PBE gives β-Sn (space group I41/amd) a lowest optical phonon at the zone centre (negative if imaginary) of 47.32 cm⁻¹.